Calculated properties

crystal	symmetry	case	method	strain averaged over the two transverse directions [%]
AlGaN2	P3m1	-1.2% uniaxial strain along [0001]	DFT (PBEsol)	0.247
AgAuAl2O4	P-6m2	+2% axial strain in the [0001] direction	r2SCAN meta-GGA	-0.365
FeCo3Al2	P4/mmm	-0.5% axial strain in the [001] direction	DFT (PBEsol)	0.167
Ta5Mn4Ir	P4/mmm	+2.4% uniaxial strain along [110]	r2SCAN meta-GGA	-0.817
Ga2SeS	R3m	-1% uniaxial strain along [1-100]	r²SCAN+D3(BJ)	0.238
Y2FeZnC	P4/mmm	+1.2% axial strain in the [110] direction	r2SCAN meta-GGA	-0.352